Q: What does r²SCAN give for Ta2VC2 in R-3m?
A: The net magnetic moment is 0.00 μB per formula unit.

Q: What does HSE06+D3 give for Lu2TiO5 in Cmcm?
A: The net magnetic moment is 0.00 μB/formula unit.

Q: What does r²SCAN give for RbLiO in P4/nmm?
A: The total magnetic moment is 0.00 μB per formula unit.

Task: estimate the optB88-vdW result for MnWB₄ in #71 (remark: another spin order may be lower).
Answer: net magnetic moment 2.76 μB per formula unit